Calculated properties

ZrNiP2 (100) surface (space group #129), terminated by ZrNiP2 over ZrNiP2
functional: r2SCAN
tensile surface stress averaged over directions: 1.1 N/m